ordered Sr0.5Ca0.5Bi2 [Pm, no. 6] was studied in r2SCAN+rVV10, where its Sr-site Vzz equals 1.19 ×10²¹ V/m², its ηQ(Sr) equals 0.18, its unsigned quadrupole coupling constant (QCC) of Sr equals 8.81 MHz, its maximum strontium nuclear quadrupole resonance (NQR) frequency equals 1.46 MHz, its Ca-site Vzz equals 0.14 ×10²¹ V/m² and its ηQ(Ca) equals 0.01.